DFT results

Q: What does PBEsol give for orthorhombic PbGe3O8 (#71)?
A: The coefficient of linear expansion at 300 K averaged over the three principal axes is 8.690 ppm/°C, the mode-averaged Grüneisen parameter at T = 300 K is 1.641, the Cp at 300 K is 224.8 J/(mol K) and the S(298.15 K) is 214.2 J/(mol K).

Task: estimate the PET-OMAD-S (machine-learned potential) result for sulvanite Cu3NbTe4 (P-43m).
Answer: softest optical mode frequency at q = 0 (negative if unstable) 50.22 cm^-1, coefficient of linear expansion at 300 K averaged over the three principal axes 12.84 ppm/°C, mode-averaged Grüneisen parameter at T = 300 K 0.832, Cp at 300 K 192.96 J/(mol K) and S(298.15 K) 320.16 J/(mol K)